r2SCAN-L run on Pd6CdGa (space group P-6m2) finished: unit cell volume = 125.5 Å³, number of atoms in the cell = 8
r2SCAN+U run on Ba5AuV3O12 (space group P63/m) finished: unit cell volume = 762.7 Å³, number of formula units Z = 2
DFT (PBEsol) run on Ni2SbBr (space group P-6m2) finished: unit cell volume (4 atoms) = 68.36 Å³, volume per atom = 17.09 Å³
DFT (PBEsol) run on In5B2AsSb6 (space group R3m) finished: unit cell volume (hexagonal axes) = 1205 Å³, number of atoms in the cell = 42
DFT (r2SCAN) run on PtRhCo2 (space group P4/mmm) finished: unit cell volume = 52.20 Å³, number of formula units Z = 1
PET-OMat-S (machine-learned potential) run on V3Al (space group P4/mmm) finished: unit cell volume (Z = 1) = 55.86 Å³
DFT (r2SCAN) run on BaNaSiP2 (space group Fmmm) finished: unit cell volume = 1040 Å³, number of formula units Z = 8
PBE+D3(BJ) run on magnesium iodide (space group R-3m) finished: unit cell volume (hexagonal axes, Z = 3) = 302.7 Å³
DFT (r2SCAN) run on Al3Cu5Ru4 (space group P3m1) finished: unit cell volume = 154.3 Å³, number of atoms in the cell = 12
DFT (PBE) run on rock-salt lithium bromide (space group Fm-3m) finished: unit cell volume (8 atoms) = 169.4 Å³
DFT (r2SCAN) run on CaZrP2O8 (space group Pnma) finished: unit cell volume = 613.0 Å³, number of formula units Z = 4
DFT (PBE) run on In3AlSb2As2 (space group Pmm2) finished: unit cell volume (8 atoms) = 250.3 Å³
DFT (PBEsol) run on Nb2Hf2C3 (space group I4/mmm) finished: unit cell volume = 183.0 Å³, number of atoms in the cell = 14
PET-OMat-S (machine-learned potential) run on Co2NBr (space group P3m1) finished: unit cell volume (Z = 1) = 56.84 Å³, volume per atom = 14.21 Å³
MACE-MPA-0 (machine-learned potential) run on W3MoC4 (space group Amm2) finished: unit cell volume = 164.1 Å³, number of atoms in the cell = 16
DFT (r2SCAN) run on RuNiW2 (space group I4/mmm) finished: unit cell volume = 111.3 Å³, number of atoms in the cell = 8, volume per atom = 13.91 Å³
r2SCAN+U run on CsMnReCl7 (space group P3m1) finished: unit cell volume (Z = 1) = 281.4 Å³
DFT (r2SCAN) run on Ni6Fe6CoMn3 (space group I4mm) (remark: doubtful) finished: unit cell volume (Z = 2) = 374.8 Å³, volume per atom = 11.71 Å³
r2SCAN+rVV10 run on ordered Mg0.75Zn0.25Te (space group P-43m) finished: unit cell volume = 256.5 Å³, number of atoms in the cell = 8, volume per atom = 32.06 Å³
DFT (PBEsol) run on ordered AgAlSe0.5S1.5 (space group C2) finished: unit cell volume (16 atoms) = 344.1 Å³, volume per atom = 21.51 Å³
DFT (r2SCAN) run on AlZnFeMn (space group Pmmm) finished: unit cell volume (Z = 1) = 52.53 Å³
r2SCAN+rVV10 run on δ′-niobium nitride (space group P63/mmc) finished: unit cell volume (Z = 2) = 44.11 Å³
DFT (r2SCAN) run on MnNb2 (space group I4/mmm) finished: unit cell volume = 93.54 Å³, number of atoms in the cell = 6, volume per atom = 15.59 Å³
SevenNet-0 (machine-learned potential) run on Sr2RuTaO6 (space group P4/mmm) finished: unit cell volume = 131.7 Å³, number of atoms in the cell = 10, volume per atom = 13.17 Å³
PET-MAD-S 1.6 (machine-learned potential) run on SnZn5Se4Te2 (space group Pmm2) finished: unit cell volume (Z = 1) = 266.1 Å³
r2SCAN+rVV10 run on BeZnSi2O6 (space group R-3) finished: unit cell volume (hexagonal axes) = 2363 Å³, number of atoms in the cell = 180, volume per atom = 13.13 Å³
DFT (PBEsol) run on AlFe5V4 (space group P4/mmm) finished: unit cell volume (Z = 1) = 113.8 Å³, volume per atom = 11.38 Å³
DFT (PBE) run on PtPdSi2 (space group P21/m) finished: unit cell volume (8 atoms) = 121.8 Å³
DFT (r2SCAN) run on Mn3GaN (space group Cmcm) finished: unit cell volume = 245.8 Å³, number of atoms in the cell = 20
r2SCAN+rVV10 run on CsTiTe2 (space group C2/c) finished: unit cell volume (Z = 4) = 651.0 Å³, volume per atom = 40.69 Å³
DFT (LDA) run on fcc Ca (space group Fm-3m) finished: unit cell volume (4 atoms) = 151.8 Å³, volume per atom = 37.96 Å³
rev-vdW-DF2 run on ZrHf2SSe5 (space group Cm) finished: unit cell volume = 441.4 Å³, number of formula units Z = 2